Calculated properties

compound & case & functional & remark & result \\
\hline
Si(111)–Nb3Sb interface & - & r2SCAN with HSE06 band edges & this method failed its lab check & n-type SBH 0.33 eV; p-type SBH 0.79 eV \\
VB(001) on a hexagonal MoS2(0001) substrate & - & r2SCAN+rVV10 with HSE06 band edges & this method failed a lab check: a barrier's change between two metals on one substrate & n-type SBH 0.478 eV; p-type SBH 0.968 eV \\
Mg(0001)/LiYF4(112) interface & - & r2SCAN+rVV10 with HSE06 band edges & - & n-type SBH 2.95 eV \\
LaCu2(0001) on a SrO(100) substrate & - & r2SCAN+rVV10 with HSE06 band edges & this method failed a lab check: a barrier's change between two metals on one substrate & n-type SBH 1.47 eV; p-type SBH 3.30 eV \\
W(110)/CaO(110) interface & - & r2SCAN+rVV10 with HSE06 band edges & - & n-type SBH 1.43 eV \\
monolayer SnO on Ca2N & - & r2SCAN+rVV10 with HSE06 band edges & the sheet didn't stay whole; this method failed a lab check: a barrier's change between two contacts, against spectra & n-type SBH 1.612 eV; p-type SBH 2.376 eV \\
Sb(0001) on a BaF2(111) substrate & - & r2SCAN+rVV10 with HSE06 band edges & this method failed a lab check: a barrier's change between two metals on one substrate & n-type SBH 3.95 eV; p-type SBH 4.88 eV \\
Fm-3m Cu(100) on I41/a HfGeO4(001) & - & r2SCAN+rVV10 with HSE06 band edges & this method failed a lab check: a barrier's change between two metals on one substrate & n-type SBH 1.46 eV; p-type SBH 4.78 eV \\
NbTe2(20-1) on a CaZn2As2(0001) substrate & - & r2SCAN+rVV10 with HSE06 band edges & this method failed a lab check: a barrier's change between two metals on one substrate & n-type SBH 1.30 eV; p-type SBH -0.09 eV \\
TiNi on InAs(110) & - & r2SCAN with HSE06 band edges & this method failed its lab check & n-type SBH -0.43 eV; p-type SBH 0.68 eV \\
TiSi2(111) (Fddd) on a trigonal SiO2(01-11) substrate & - & r2SCAN+rVV10 with HSE06 band edges & this method failed a lab check: a barrier's change between two metals on one substrate & n-type SBH 3.81 eV; p-type SBH 4.06 eV \\
Al(001) contact on As-terminated GaAs(001) with As replaced by C at the interface & 1.56×10¹⁴ per cm² & HSE06 & an idealized interface; the same calculation in r2SCAN failed its lab check on Si and Ge & n-type Schottky barrier height 0.90 eV; ΦBp 0.45 eV \\
Ti3Se4(10-10) on a Ga2AsP(100) [zincblende (110)] substrate & - & r2SCAN+rVV10 with HSE06 band edges & this method failed a lab check: a barrier's change between two metals on one substrate & n-type SBH 0.97 eV; p-type SBH 0.79 eV \\
CdZnTe2(110)–NbO interface & - & r2SCAN with HSE06 band edges & this method failed its lab check & n-type SBH 0.52 eV; p-type SBH 0.96 eV \\
TiN(001) on MgTiO3(10−14) (ilmenite structure) & - & r2SCAN+rVV10 with HSE06 band edges & - & n-type SBH 0.76 eV \\
monolayer PdS2 supported on TiTe2 & - & r2SCAN+rVV10 with HSE06 band edges & this method failed a lab check: a barrier's change between two contacts, against spectra & n-type SBH 0.973 eV; p-type SBH 1.264 eV \\